Computed values

Within DFT (r2SCAN), TiNbNi2Si4 (space group P4mm) is found to have a number of electrons in occupied 3d states per Ti atom of 3.1, an occupied Ti 3d band center relative to the Fermi level of -2.03 eV, a number of electrons in occupied 4d states per Nb atom of 4.6, an occupied Nb 4d band center relative to the Fermi level of -2.75 eV, a number of electrons in occupied 3d states per Ni atom of 8.8 and an occupied Ni 3d band center relative to the Fermi level of -2.62 eV.